r2SCAN gives MoPAs [Cmc2_1, No. 36] a cell volume of 190.0 Å³ and a number of formula units Z of 4. PET-MAD-S 1.6 (machine-learned potential) gives MgCdSnGeO6 [R3, No. 146] a unit-cell volume (hexagonal axes) of 327.2 Å³ and a number of formula units Z of 3. HSE06+D3 predicts that AgIn3As2Te2 [C2, No. 5] has a cell volume V of 476.5 Å³ and a number of formula units Z of 2. r2SCAN gives Ca2Ru7B8 [P4_2/m, No. 84] a cell volume of 411.1 Å³, a number of atoms in the cell of 34 and a volume per atom of 12.09 Å³. r2SCAN predicts that Cd4S3Se [C2/m, No. 12] has a unit cell volume (16 atoms) of 336.3 Å³. r2SCAN gives Lu3MgZrN5 [Cm] a cell volume of 252.6 Å³ and a number of formula units Z of 2. r2SCAN predicts that RbSrPdF6 [Imma, No. 74] has a cell volume of 627.5 Å³ and a number of atoms in the cell of 36. r2SCAN predicts that PrRh2P2 [P4/nmm, No. 129] has a volume of the conventional unit cell (Z = 2) of 166.7 Å³. r2SCAN predicts that BaAl2Te4 [I422] has a unit cell volume of 505.1 Å³ and a number of formula units Z of 2. PBEsol predicts that ScZnPO [P4/nmm, No. 129] has a conventional cell volume of 114.5 Å³ and a number of formula units Z of 2. PBEsol gives SiGe [Pmma, No. 51] a conventional cell volume of 85.74 Å³, a number of formula units Z of 2 and a volume per atom of 21.44 Å³. LAK predicts that purple plague (AuAl2) [Fm-3m, No. 225] has a conventional cell volume of 220.4 Å³ and a number of atoms in the cell of 12.